First-principles data

## ordered Cs0.5K0.5Se in Pmc2_1, wavelength: 450
HSE06 with independent particles results
electronic contribution to the relative permittivity from HSE06 bands at the independent-particle level: 4.28